Simulation summary

| crystal | space group | case | method | remark | result |
|---|---|---|---|---|---|
| orthorhombic RhN2 | Pnnm | - | SCAN+rVV10 | - | calculated band gap 0.00 eV |
| monoclinic Rb2S2O3·H2O | C2/m | - | r²SCAN | - | density of states effective mass for electrons 0.76 m_e; 300 K effective density of conduction-band states N_C 1.7e+19 per cm³; E_CB2 − E_CB1 0.20 eV; effective mass (holes) 5.8 m_e; hole DOS effective mass 5.6 m_e; N_V (300 K) 3.3e+20 per cm³ |
| hexagonal Ta3N2 | P63/mmc | - | r²SCAN | - | crystal density 15.50 g/cm³; crystal binding energy relative to isolated atoms 7.68 eV per atom; density of states at the Fermi energy 0.48 per eV per atom |
| orthorhombic GaPtCaBa | Amm2 | - | r²SCAN | - | absolute value of eQV_zz/h at the calcium nucleus 2.86 MHz; highest ν_NQR(Ca) 0.567 MHz; EFG V_zz (Ga) 7.37 ×10²¹ V/m²; η_Q(Ga) 0.75; absolute value of eQV_zz/h at the gallium nucleus 30.5 MHz; highest ν_NQR(Ga) 16.6 MHz |
| skutterudite RhP3 | - | holes | r2SCAN with spin–orbit coupling | The undoped crystal's own electrons and holes change the coefficient by 10 μV/K or more up to 10²⁰ per cm³ at 300 K, up to 10²⁰ at 600 K and up to 10²⁰ at 900 K, and the second set's often at heavier doping and lower temperature too. Those values, of which some even have their sign reversed, hang on the overlap, and on giving electrons and holes the same relaxation time. r2SCAN can close a real gap. HSE06 gives these bands no gap | Seebeck coefficient α for a doping density of 1e+18/cm³ at room temperature -25 μV K⁻¹; Seebeck coefficient α for a doping density of 1e+19/cm³ at room temperature -23 μV K⁻¹; Seebeck coefficient α for a doping density of 1e+20/cm³ at room temperature 5 μV K⁻¹ |
| tetragonal In5AgTe8 | P-42m | - | r2SCAN and r2SCAN+rVV10 | signs depend on the cell's orientation | electronic contribution to the electro-optic coefficient r41 6.26 pm/V; electronic contribution to the electro-optic coefficient r63 6.31 pm/V |
| monoclinic SrHOBr | C2/m | (010) surface plane, 6.4 Å film | r²SCAN | - | valence band maximum below the vacuum level 5.91 eV |
| monoclinic C4H14N2O6P2Zn2 | P21/c | - | r2SCAN+rVV10 | - | ΔE_hull 64 meV atom⁻¹; crystal binding energy relative to isolated atoms 4.21 eV per atom; crystal density 2.39 g/cm³ |